DFT results

Within DFT-LDA, zincblende InSb (F-43m) is found to have a unit-cell volume (8 atoms) of 268.2 Å³ and a volume per atom of 33.53 Å³. hexagonal TiNi2 (P63/mmc) was studied in MEAM (force field), where its conventional cell volume equals 153.2 Å³ and its number of atoms in the cell equals 12. Pd5InAs (P4/mmm) was studied in r2SCAN meta-GGA, where its unit cell volume equals 113.1 Å³, its number of formula units Z equals 1 and its volume per atom equals 16.16 Å³. Mo3Cd (Pm-3n) was studied in HISS, where its cell volume V equals 127.5 Å³ and its number of atoms in the cell equals 8. monoclinic La4RhTe3 (P2/c) was studied in r²SCAN+rVV10, where its unit-cell volume (16 atoms) equals 522.7 Å³ and its volume per atom equals 32.67 Å³. tetragonal BaCa4Zn (P4/mmm) was studied in HSE12s, where its unit-cell volume equals 247.6 Å³ and its number of formula units Z equals 1. tetragonal ZrGa3 (I4/mmm) was studied in r2SCAN meta-GGA, where its unit cell volume (8 atoms) equals 137.5 Å³ and its volume per atom equals 17.19 Å³. LiNbO3-type ZnSnO3 was studied in rigid-ion Morse (force field), where its unit cell volume (hexagonal axes) equals 330.9 Å³ and its number of formula units Z equals 6. Within r2SCAN meta-GGA, hexagonal Ta3HgP2S2 (P-6m2) is found to have a unit cell volume of 152.1 Å³, a number of formula units Z of 1 and a volume per atom of 19.01 Å³. Within r²SCAN+D3(BJ)-ATM, orthorhombic ZrSnS3Se (Pmn21) is found to have a conventional cell volume of 291.7 Å³, a number of atoms in the cell of 12 and a volume per atom of 24.31 Å³. trigonal Y2TaTe5 (P312) was studied in r²SCAN+rVV10, where its unit-cell volume equals 1043 Å³ and its number of formula units Z equals 4. Within r2SCAN meta-GGA, orthorhombic CaBe(CO3)F2 (Pma2) is found to have a volume of the conventional unit cell (16 atoms) of 203.8 Å³. WMoS2Se2 (P-6m2) was studied in PBE+D3(BJ), where its unit-cell volume equals 111.2 Å³ and its number of atoms in the cell equals 6. Within r2SCAN meta-GGA, cubic Fe2HfAl (Fm-3m) is found to have a conventional cell volume of 229.9 Å³, a number of formula units Z of 4 and a volume per atom of 14.37 Å³. Within r2SCAN meta-GGA, tetragonal ScAl2 (I41/amd) is found to have a cell volume of 433.0 Å³ and a number of atoms in the cell of 24. Within r2SCAN meta-GGA, cubic ThTl3 (Pm-3m) is found to have a unit cell volume of 110.9 Å³, a number of atoms in the cell of 4 and a volume per atom of 27.72 Å³. tetragonal Cu2CdO4 (I41/amd) was studied in SevenNet-0 (machine-learned potential), where its unit cell volume equals 357.0 Å³ and its number of atoms in the cell equals 28. trigonal Ti2CB (P-3m1) was studied in r2SCAN meta-GGA, where its unit cell volume (12 atoms) equals 129.9 Å³. Within r²SCAN+rVV10, triclinic Rb2Hg3Se4 (P-1) is found to have a unit cell volume of 271.7 Å³ and a number of formula units Z of 1. monoclinic NaMoSi2O6 (C2/c) was studied in r2SCAN meta-GGA, where its unit cell volume (Z = 4) equals 457.6 Å³ and its volume per atom equals 11.44 Å³. zinc-blende GaAs (F-43m) was studied in GGA-PBE, where its unit cell volume (Z = 4) equals 189.4 Å³. Within MEAM (force field), MoPt2-type VNi2 (remark: doubtful: it relaxed to a cell whose proportions differ from the given one's by over 8%) is found to have a volume of the conventional unit cell of 72.85 Å³ and a number of atoms in the cell of 6. tetragonal BaCaNb2O6 (P4/mmm) was studied in SevenNet-0 (machine-learned potential), where its cell volume equals 138.0 Å³ and its number of formula units Z equals 1. cubic Mg3La (Fm-3m) was studied in MS-B86bl, where its cell volume (16 atoms) equals 427.4 Å³.